crystal; symmetry; case; functional; remark; result
HfInO6Ta; P-31c, No. 163; -; r2SCAN; -; "G 83.8 GPa; E-modulus 217 GPa; Poisson ratio (ν) 0.30; density 8.53 g/cm³; K 169 GPa; universal elastic anisotropy index 0.30"
Ce2HLiO3; Immm, No. 71; -; r2SCAN+U; without LO-TO splitting; top zone-centre optical mode 1409 cm⁻¹
potassium tetrafluorocuprate(II) (K2CuF4); Cmce, No. 64; -; r2SCAN; -; "density of states effective mass for electrons 14 m₀; N_c at 300 K 1.4e+21 per cm³; energy separation to the next conduction band of the same spin 0.00 eV; energy separation to the opposite-spin conduction band minimum 2.72 eV; m_h* 4.5 m₀; density of states effective mass of holes 13 m₀"
F5H4K; I4_1/a, No. 88; electron transport; r2SCAN with spin–orbit coupling; -; "S at carrier concentration 1e+18 cm⁻³ and T = 300 K -436 μV/K; S at carrier concentration 1e+19 cm⁻³ and T = 300 K -242 μV/K; S at carrier concentration 1e+20 cm⁻³ and T = 300 K -85 μV/K"
NbMoS4; P-3m1; -; LDA; -; E_form -1.3 eV per atom
AuNpO8Sc2; C2/m, No. 12; -; r2SCAN; -; "number of electrons in occupied 5d states per Au atom 8.7; Au 5d-band center vs. VBM (occupied states) -3.60 eV; number of electrons in occupied 3d states per Sc atom 1.1; Sc 3d-band center vs. VBM (occupied states) -2.90 eV; number of electrons in occupied 6d states per Np atom 1.7; Np 6d-band center vs. VBM (occupied states) -4.22 eV"
Bi2F8Zn; C2/m, No. 12; electron transport; HSE06 with spin–orbit coupling; -; "highest power factor normalised by the relaxation time at 300 K 11 ×10¹⁰ W/(m K² s); highest power factor normalised by the relaxation time at 600 K 21 ×10¹⁰ W/(m K² s); highest power factor normalised by the relaxation time at 900 K 29 ×10¹⁰ W/(m K² s)"
Ag6F12Nb; R-3, No. 148; -; r2SCAN; -; "ρλ along the worst axis 473 ×10⁻¹⁶ Ω m²; current spin polarization -97 %"
KNaS; Pnma; -; r2SCAN; -; "Na quadrupolar coupling magnitude 0.594 MHz; position of the highest-frequency peak in the sodium NQR spectrum 0.297 MHz; main component V_zz of the EFG tensor at S 0.99 ×10²¹ V/m²; η of the EFG at S 0.53; S quadrupolar coupling magnitude 1.67 MHz; position of the highest-frequency peak in the sulfur NQR spectrum 0.872 MHz"
Sn2STe3; Cm; -; LDA; doubtful: it relaxed to a cell whose proportions differ from the given one's by over 8%; E_form -0.1 eV per atom
Hf2Te3; P21/m; -; r2SCAN+rVV10; -; minimum Hf–Te interatomic distance 2.83 Å
cubic BaFeO3; Pm-3m; +2.4% uniaxial strain along [001], other dimensions held; TM; -; "electronic DOS in a window of about ±0.2 eV centered on the Fermi energy 0.233 states/eV per atom; spin polarization near the Fermi level -13.32 %; largest single-site spin moment (m_max) 2.996 Bohr magnetons; strain energy per atom 4.963 meV atom⁻¹; applied uniaxial stress (σ > 0 for tension) 5.411 GPa"